Computed values

| Compound | Symmetry | Method | Result |
|---|---|---|---|
| MgRh6As4 | P-6m2 | r²SCAN | Rh 4d partial density of states at the Fermi level per eV per Rh atom 0.56; As 4s partial density of states at the Fermi level per eV per As atom 0.047; As 4p partial density of states at the Fermi level per eV per As atom 0.25 |
| Zr3Ge2 | P4/mbm | r²SCAN | Zr 4d partial density of states at the Fermi level per eV per Zr atom 1.05; Ge 4s partial density of states at the Fermi level per eV per Ge atom 0.008; Ge 4p partial density of states at the Fermi level per eV per Ge atom 0.15 |
| LaY$_{5}$In$_{3}$ | P6$_{3}$/mcm, No. 193 | r²SCAN | La 5d partial density of states at the Fermi level per eV per La atom 0.78; La 4f partial density of states at the Fermi level per eV per La atom 0.11; Y 4d partial density of states at the Fermi level per eV per Y atom 0.97; In 5s partial density of states at the Fermi level per eV per In atom 0.014; In 5p partial density of states at the Fermi level per eV per In atom 0.24 |
| CsSe$_{2}$ | C2/c, No. 15 | r²SCAN+rVV10 | Se 4p partial density of states at the Fermi level per eV per Se atom 0.078 |
| 12442-type KCa$_{2}$Fe$_{4}$As$_{4}$F$_{2}$ | - | r²SCAN | Ca 3d partial density of states at the Fermi level per eV per Ca atom 0.047; Fe 3d partial density of states at the Fermi level per eV per Fe atom 1.08; As 4s partial density of states at the Fermi level per eV per As atom 0.011; As 4p partial density of states at the Fermi level per eV per As atom 0.084; F 2p partial density of states at the Fermi level per eV per F atom 0.002 |
| Cs2Pd2UTe4 | C2/m | r²SCAN+rVV10 | Pd 4d partial density of states at the Fermi level per eV per Pd atom 0.47; U 6d partial density of states at the Fermi level per eV per U atom 0.17; U 5f partial density of states at the Fermi level per eV per U atom 0.52; Te 5s partial density of states at the Fermi level per eV per Te atom 0.008; Te 5p partial density of states at the Fermi level per eV per Te atom 0.32 |
| Pu$_{2}$NaCs$_{3}$I$_{9}$ | C2/m | r²SCAN+U | Pu 6d partial density of states at the Fermi level per eV per Pu atom 0.028; Pu 5f partial density of states at the Fermi level per eV per Pu atom 3.94; I 5p partial density of states at the Fermi level per eV per I atom 0.039 |
| RuRh4Ga5 | P4/mmm | r²SCAN | Ru 4d partial density of states at the Fermi level per eV per Ru atom 0.51; Rh 4d partial density of states at the Fermi level per eV per Rh atom 0.27; Ga 4s partial density of states at the Fermi level per eV per Ga atom 0.042; Ga 4p partial density of states at the Fermi level per eV per Ga atom 0.081 |